Computed values

r²SCAN predicts that Pb4GeSn3 (space group Cmm2, #35) has a cell volume V of 589.9 Å³ and a number of formula units Z of 2.
r²SCAN predicts that CaSnC2O6 (space group R-3, #148) has a cell volume V (hexagonal axes) of 396.1 Å³ and a number of formula units Z of 3.